| Formula | Symmetry | System | Theory | Remark | Result |
|---|---|---|---|---|---|
| K2IrCl4F2 | I4/mmm | - | r2SCAN meta-GGA | - | convex hull distance ΔE_hull 21 meV/atom; cohesive energy Ec 3.49 eV atom⁻¹; mass density 3.55 g/cm^3; spin-orbit-corrected formation energy per atom -1.756 eV atom⁻¹; cohesion energy calculated with SO coupling 3.41 eV atom⁻¹ |
| interface between amorphous La0.7Ti0.3O1.41N0.16 and GaN | - | - | dielectric-dependent PBE0 | a learned potential made the glass | computed energy gap of the insulator 4.830 eV |
| HfB | Cmcm | (100) surface plane, 10.5 Å thin film | optB88-vdW | - | E_vac − EF 3.98 eV |
| Ta(110) on top of Sr-terminated orthorhombic perovskite-type SrHfO3(101) | - | - | r2SCAN+rVV10 | this method failed a lab check: a work of adhesion's change between two substrates | work of separation 1.42 J/m2; work of adhesion Wad (at most 2γ_metal) 1.42 J/m2; contact angle (CA) 120 ° |
| Sr8PtSi2O14 | C2 | negative charge carriers (e⁻) | r2SCAN + spin-orbit coupling | - | S (600 K, doping 1e+18 cm⁻³) -733 μV K⁻¹; S (600 K, doping 1e+19 cm⁻³) -534 μV K⁻¹; S (600 K, doping 1e+20 cm⁻³) -335 μV K⁻¹; S (600 K, doping 1e+21 cm⁻³) -124 μV K⁻¹ |
| SrCu2Sb2 | P4/nmm | - | r2SCAN meta-GGA | - | E_form -0.50 eV atom⁻¹ |
| Al2B3N4As | Imm2 | - | DFT-LDA | - | V/N 8.9 Å3/atom |
| K2Cu3(SeO3)4 | P-1 | - | r2SCAN meta-GGA | the magnetic order is undecided | largest local moment 0.67 Bohr magnetons; saturation magnetisation μ_0M_s 0.03 T; magnetic energy difference ΔE = E_other − EFM (lowest-energy other order) -8 meV per magnetic atom |
| Fe4Ni5 | Immm | (010) surface plane, 8.8 Å thin film | DFT (PBEsol) | - | DOS within ~0.2 eV of EF 1.139 states/eV per atom; degree of spin polarisation around EF -72.02 %; maximum site-projected spin moment 2.903 Bohr magnetons |
| Mn2VSe3 | P21/m | - | r2SCAN+rVV10 | - | elastic stiffness constant C46 12.2 GPa |
| TaNbAl2 | P4/mmm | - | r2SCAN meta-GGA | - | Fermi-level density of states 0.41 per eV per atom |
| YScTi4Co2 | Pm | 1 + 1 superlattice | MACE-MPA-0 (machine-learned potential) | - | GH 29.49 GPa; polycrystalline Young's modulus (Hill) 79.04 GPa; max. Γ phonon freq. (computed cell) 248.7 cm^-1; Poisson's ratio νH in the Hill approximation 0.340; polycrystalline longitudinal elastic wave velocity vl 4.827 km s⁻¹; polycrystalline transverse sound velocity 2.376 km s⁻¹ |
| Nb4V2Mo3 | P-3m1 | (10-10) surface plane, 15.5 Å thin film | r2SCAN+D3(BJ)-ATM+SOC | doubtful: it includes the strain energy of another functional's geometry | surface energy per unit area 3.12 J/m2 |
| Tl2NiCl5 | I4mm | - | DFT (PBEsol) | without LO-TO splitting | highest Γ-point phonon frequency 362 cm^-1 |
| K2ZnGe2O6 | C222_1 | at T = 300 K | r2SCAN meta-GGA | - | κL ∥ a (within one 100 nm grain) 0.76 W m⁻¹ K⁻¹; intragranular κ_lat along the b axis (grain size 100 nm) 0.81 W m⁻¹ K⁻¹; lattice contribution to the thermal conductivity along c within one grain of size 100 nm 1.1 W m⁻¹ K⁻¹ |
| Ag3Zn7Ga2 | P2/m | - | r2SCAN meta-GGA | - | bandwidth of hyperbolic dispersion 0.00 eV; mean imaginary part of the interband dielectric function from 800 to 2500 nm 74 |